Compound	Symmetry	Method	Result
LaAuSi	Immm	DFT (r2SCAN)	cell volume 280.1 Å³; number of formula units Z 4
K2NaBP2	C2/m	r2SCAN+rVV10	cell volume (24 atoms) 637.4 Å³
half-Heusler MgPtSb	-	DFT (PBEsol)	cell volume 246.8 Å³; number of atoms in the cell 12
Ba3PbHf2O9	P4/mmm	MACE-MPA-0 (machine-learned potential)	cell volume (Z = 1) 230.8 Å³